Computed values

Formula; Symmetry; Theory; Remark; Result; experimental value
vacancy-ordered double perovskite Cs2SnCl6; -; HSE06 hybrid DFT; -; calculated E_g (direct) 3.94 eV; band gap 3.9 eV (vacancy-ordered double perovskite)
Cs2LiTlF6; No. 164; HSE06 hybrid DFT; -; calculated E_g (direct) 5.73 eV; -
Bi2SiTe4; R-3m; HSE06 hybrid DFT; -; calculated E_g (direct) 0.97 eV; -
TlCaYSe3; No. 44; HSE06 hybrid DFT; -; calculated E_g (direct) 1.89 eV; -
RbCrO2; R-3m; r2SCAN+U+rVV10; -; calculated E_g (direct) 3.07 eV; -
ordered Ba0.5Ca0.5O; No. 194; HSEsol; -; "calculated E_g (direct) 4.48 eV; crystallographic density D_x 5.31 g/cc; formation energy with respect to competing phases 67 meV per atom"; -
LuAgSe2; No. 19; HSE06 hybrid DFT; -; calculated E_g (direct) 2.01 eV; -
MgPt2O4; No. 80; HSE06 hybrid DFT; -; calculated E_g (direct) 0.43 eV; -
NaMgBi; No. 129; HSE06 hybrid DFT; -; calculated E_g (direct) 0.69 eV; -
(H3O)HSO4; P1; r2SCANh; -; "calculated E_g (direct) 7.62 eV; crystallographic density D_x 1.58 g/cc; formation energy with respect to competing phases 13 meV per atom"; -
HfGeF6; No. 225; r2SCAN0; -; "calculated E_g (direct) 7.28 eV; crystallographic density D_x 4.00 g/cc; formation energy with respect to competing phases 140 meV per atom"; -
Cs2CdI2Cl4; No. 123; HSE06 hybrid DFT; -; calculated E_g (direct) 2.62 eV; -
PtO2; No. 58; r2SCAN meta-GGA; -; calculated E_g (direct) 1.47 eV; -
TlBH4; No. 216; HSE06 hybrid DFT; -; calculated E_g (direct) 4.83 eV; -
cubic K2Sn2O3; -; r2SCAN+rVV10; -; calculated E_g (direct) 1.40 eV; -
Na5Co2F12; No. 1; r2SCAN+U; -; calculated E_g (direct) 1.14 eV; -
Tl2TiO3; P-1; HSE06 hybrid DFT; -; "calculated E_g (direct) 2.49 eV; calculated energy gap including spin-orbit interaction 2.22 eV"; -
Rb2NaLuF6; Fm-3m; HSE06 hybrid DFT; -; calculated E_g (direct) 8.76 eV; -
Ag2Fe2SeS3; No. 4; r2SCAN meta-GGA; -; calculated E_g (direct) 0.86 eV; -
IOF3; No. 19; HSE06 hybrid DFT; -; calculated E_g (direct) 4.92 eV; -
monoclinic Sm2O3; -; HSE06 hybrid DFT; 4f levels left out; calculated E_g (direct) 5.41 eV; Sm2O3 (B-form, C2/m): optical gap 5.04 eV (film, 298 K, UV absorption edge)
SrBeAsH; No. 156; HSE06 hybrid DFT; -; "calculated E_g (direct) 3.09 eV; crystallographic density D_x 4.42 g/cc; formation energy with respect to competing phases -89 meV per atom"; -
DySBr; Pmmn; HSE06 hybrid DFT; 4f levels left out; calculated E_g (direct) 3.78 eV; -
MgScAlO4; No. 160; HSE06 hybrid DFT; -; "calculated E_g (direct) 6.13 eV; crystallographic density D_x 3.54 g/cc; formation energy with respect to competing phases 53 meV per atom"; -
Ba2N2(CN2); P2/c; r2SCANh; -; "calculated E_g (direct) 1.53 eV; crystallographic density D_x 4.17 g/cc"; -
Rb3SrTlSn3; No. 36; HSE06 hybrid DFT; -; calculated E_g (direct) 1.07 eV; -
BiScO4; No. 65; HSE06 hybrid DFT; -; calculated E_g (direct) 1.75 eV; -
RbOH; No. 62; r2SCAN meta-GGA; -; calculated E_g (direct) 4.00 eV; -
RbPbF3; Pnma; HSE06 hybrid DFT; -; calculated E_g (direct) 5.44 eV; -
NaGdBr4; No. 2; r2SCAN+rVV10; -; calculated E_g (direct) 3.12 eV; -
LiSiBO4; No. 82; HSE06 hybrid DFT; -; "calculated E_g (direct) 9.06 eV; crystallographic density D_x 2.76 g/cc; formation energy with respect to competing phases -2 meV per atom"; -
MoBr2Cl4; No. 12; HSEsol; -; "calculated E_g (direct) 1.41 eV; crystallographic density D_x 3.42 g/cc; formation energy with respect to competing phases 63 meV per atom"; -